compound, space group, functional, result
Mn2Pt3Ni2, Cm, MACE-MPA-0 (machine-learned potential), unit cell volume 196.8 Å³; number of formula units Z 2
tetragonal ZnCdGe2As4, I-4, PET-OMAD-S (machine-learned potential), unit cell volume 379.4 Å³; number of atoms in the cell 16
monoclinic Hf3Ta2Co2, C2/m, DFT (PBEsol), unit cell volume 237.6 Å³; number of atoms in the cell 14; volume per atom 16.97 Å³
monoclinic NaTmBr4, P2/m, r2SCAN+rVV10, unit cell volume 184.1 Å³; number of atoms in the cell 6
cubic BaIr, Pm-3m, DFT (PBE), unit cell volume (2 atoms) 53.62 Å³
orthorhombic WMo, Cmmm, DFT (PBE), unit cell volume 63.77 Å³; number of formula units Z 2; volume per atom 15.94 Å³
Cl3F, Cmc21, sX-LDA, unit cell volume (Z = 4) 367.3 Å³
ZnGa5P6, Cm, DFT (PBEsol), unit cell volume (Z = 2) 478.6 Å³; volume per atom 19.94 Å³